First-principles data

With GGA-PBE, we obtain for Fe₆Pd₆Pt [No. 148] a total spin moment per formula unit of 19.96 μB. Calculations on Cu2ScAlO4 [P312] with r²SCAN yield a total spin moment per formula unit of 0.00 μB. With r²SCAN, we obtain for L21 Ni₂FeAl a total spin moment per formula unit of 3.8 μB. Calculations on CrVW2O8 [Cmmm] with r2SCAN+U yield a total spin moment per formula unit of 7.00 μB. With r²SCAN, we obtain for 2H-SiC a total spin moment per formula unit of 0.00 μB. Calculations on AuV3O8 [P21/m] with PBE+U yield a total spin moment per formula unit of 0.00 μB. With r²SCAN, we obtain for CuFeSb [P4/nmm] a total spin moment per formula unit of 2.59 μB. Calculations on ZnSnBi₂ [No. 122] with r2SCAN+rVV10 yield a total spin moment per formula unit of 0.00 μB. Calculations on Zn₂₄V₁₅SbO₆₄ [No. 8] with r²SCAN yield a total spin moment per formula unit of 0.00 μB. With r²SCAN, we obtain for SrMg5 [Pmma] a total spin moment per formula unit of 0.00 μB. Calculations on SrCoO₃ [No. 139] with r2SCAN+U yield a total spin moment per formula unit of 3.07 μB. With v2-sregTM, we obtain for TiFeO₃ [No. 221] (remark: doubtful) a total spin moment per formula unit of 0.28 μB.